| Compound | Symmetry | Functional | Superconducting temperature by anisotropic Eliashberg theory in r2SCAN, with any correction for spin-orbit coupling [K] |
|---|---|---|---|
| Sc2RuIn | P4/mmm | anisotropic Eliashberg theory in r²SCAN | 0.0 |